First-principles data

crystal	space group	functional	result
TiScN2	P3m1, trigonal	PBEsol	unit cell volume (12 atoms) 121.2 Å³
HgCu2Cs4O4	C2/m, monoclinic	r²SCAN+U	volume of the unit cell 1143 Å³; number of formula units Z 4
Cr2GaC	P63/mmc	r²SCAN	unit-cell volume 94.88 Å³; number of formula units Z 2
Nb4SbAsBi2	Pc	PBEsol	conventional cell volume 330.9 Å³; number of formula units Z 2